Calculated properties

Within r²SCAN+rVV10, W (100) [Pm3̄n] on ZnO (101̄0) [P6₃mc] (remark: this method failed a lab check: work of separation) is found to have an ideal work of separation (W_sep) of 2.90 J m-2.
Within r²SCAN+rVV10, CsZrPS₅ (P1̄, No. 2) is found to have an electron effective mass at 2° from the b axis of 0.72 m_e, a me* at 14° from c of 15 m_e and a me* (6° from a*) of 39 m_e.
Ca₃Ag₂Ga (P4/mmm, No. 123) was studied in r²SCAN+SOC, where its volume per atom equals 24.7 Å3/atom.
Within DFT (r2SCAN), RbAu(SeO4)2 (C2/m) (at 300 K) is found to have a percentage ratio of third-order to harmonic forces under classical thermal sampling of 16.
LaNiCuGe₂ (P4/nmm, No. 129) was studied in DFT (r2SCAN), where its main component Vzz of the EFG tensor at La equals 5.21 ×10²¹ V/m², its ηQ(La) equals 0.00, its La quadrupolar coupling magnitude equals 25.9 MHz, its highest nuclear quadrupole resonance frequency of lanthanum equals 5.56 MHz, its main component Vzz of the EFG tensor at Ni equals -2.10 ×10²¹ V/m² and its ηQ(Ni) equals 0.00.
SrZnOTe (P6₃mc, No. 186) was studied in DFT (r2SCAN), where its aa component of the lattice thermal conductivity tensor at room temperature (BTE with r2SCAN force constants) equals 5.89 W/mK, its b-axis κl at room temperature obtained by solving the BTE with the r²SCAN functional equals 5.89 W/mK, its c-axis lattice thermal conductivity at room temperature from the Boltzmann transport equation with r2SCAN equals 2.31 W/mK, its cutoff MFP giving half of the total lattice thermal conductivity at room temperature by the BTE with the r2SCAN meta-GGA equals 23.2 nm, its direction-averaged phonon thermal conductivity of the isotopically pure crystal at room temperature from the Boltzmann transport equation with r2SCAN equals 4.77 W/mK and its 4-phonon to total scattering rate ratio for heat-carrying modes (phonon BTE, r2SCAN, 300 K) equals 10.9 %.
Ba3CoSb2O9 (P63/mmc) was studied in r²SCAN+U, where its heat of formation equals -2.36 eV per atom.
Tl3USb3S8 (R-3m) was studied in r²SCAN+rVV10, where its shortest U–S bond length equals 2.72 Å, its shortest Sb–S bond length equals 2.75 Å and its shortest Tl–S bond length equals 3.16 Å.
FrCu₂ICl₂ (P2₁/m, No. 11) was studied in r²SCAN+rVV10 shifted to the HSE06 gap, where its refractive index in the long-wavelength limit equals 1.94, its high-frequency dielectric constant equals 3.77, its 589 nm refractive index equals 1.99, its birefringence in the long-wavelength limit equals 0.051, its double refraction for 589 nm light equals 0.063 and its Abbe number Vd equals 25.
Sr₂SnSbP (P2₁/m, No. 11) was studied in HSE06 + SOC, where its relaxation-time-normalized electrical conductivity of the undoped crystal at 600 K equals 0.0025 ×10¹⁸ per Ω m s and its relaxation-time-normalized electrical conductivity of the undoped crystal at 900 K equals 0.059 ×10¹⁸ per Ω m s.
Within DFT (r2SCAN), Mg₂CdO₃ (P3̄m1, No. 164) (at 600 kelvin) is found to have a frequency below which phonons contribute 50% of κL of 110 cm^-1 and a frequency below which phonons contribute 90% of κL of 344 cm^-1.
Within r²SCAN shifted to the HSE06 gap, Rb3Mg2CdF9 (P-3m1) is found to have an absorption threshold for vertical transitions at α = 1 μm⁻¹ of 8.09 eV, a calculated offset of the absorption onset above the band gap of 0.40 eV, an absorption threshold for vertical transitions at α = 10 μm⁻¹ of 8.46 eV, a direct absorption coefficient at 589 nm of 0.00 per μm and an ideal solar cell efficiency η (thickness L = 0.5 μm, direct absorption) of 0.0 %.
Within r²SCAN+rVV10, Mg₃Al₂Se₆ (R3, No. 146) is found to have a volume per atom of 26.1 Å3/atom.
Within DD-r²SCANH with spin-orbit coupling, BaLuHO₂ (P3₂21, No. 154) is found to have a DD-r2SCANH minimum direct gap minus fundamental gap of 0.13 eV.
Within r²SCAN shifted to the HSE06 gap, AuCrSe₂ (R3̄m, No. 166) is found to have a calculated offset of the absorption onset above the band gap of 0.90 eV, an absorption threshold for vertical transitions at α = 10 μm⁻¹ of 2.24 eV, a direct absorption coefficient at 589 nm of 1.6 per μm and an ideal solar cell efficiency η (thickness L = 0.5 μm, direct absorption) of 10.2 %.
Eu₃NbO₇ (P1̄, No. 2) was studied in DFT (r2SCAN), where its hole mass along an axis tilted 10° from [11̄0] equals 6.8 m_e, its hole effective mass at 5° from the c axis equals 10 m_e and its hole mass along an axis tilted 10° from [110] equals 32 m_e.
Y₂ScZrP₄ (P2/m, No. 10) was studied in DFT (r2SCAN), where its number of electrons in occupied 4d states per Y atom equals 2.1, its number of electrons in occupied 3d states per Sc atom equals 1.8, its number of electrons in occupied 4d states per Zr atom equals 2.9, its number of electrons in occupied 3p states per P atom equals 4.0 and its phosphorus 3p band centre (filled states only, Fermi level at zero) equals -3.18 eV.
La₃Au₄Zn₇ (C2/m, No. 12) was studied in DFT (r2SCAN), where its PDOS(EF) of lanthanum 5d orbitals per eV per atom of La equals 0.96, its PDOS(EF) of lanthanum 4f orbitals per eV per atom of La equals 0.11, its PDOS(EF) of gold 5d orbitals per eV per atom of Au equals 0.062 and its PDOS(EF) of zinc 3d orbitals per eV per atom of Zn equals 0.007.
Within r²SCAN and r²SCAN+rVV10, BeSiSb₂ (I4̄2d, No. 122) (remark: signs depend on the cell's orientation) is found to have an ionic Pockels tensor component r63^ion of 0.05 pm/V and an ionic Pockels tensor component r41^ion of 0.07 pm/V.
Within r²SCAN with HSE06 band edges, Ta₃B₄ on a H-terminated diamond (111) substrate (remark: this method failed its lab check) is found to have a ΦBn of 4.80 eV and a ΦBp of 0.50 eV.
Within hybrid DFT (HSE06), AlSn₅Ge₈Te₁₄ (Cm, No. 8) (pair in the far arrangement) (remark: doubtful: it includes the strain energy of another functional's geometry) is found to have a binding energy Eb of the defect pair (negative for attraction) of -0.025 eV.
Within hybrid DFT (HSE06), CaPdSn (P21/c) is found to have a mean density of states in a window of roughly ±0.4 eV centred on EF of 0.319 states/eV per atom.
Al₂Ge₂O₇ (P2₁/m, No. 11) was studied in vdW-DF, where its calculated largest eigenvalue gap in the neighborhood of the Fermi level equals 3.281 eV and its calculated energy separation between the highest filled and lowest empty states equals 3.281 eV.
In₄Ga₃Sb₃As₄ (R3m, No. 160) was studied in PET-OMAD-S (machine-learned potential), where its min. optical phonon freq. at Γ (imag. as negative) equals 22.51 cm^-1.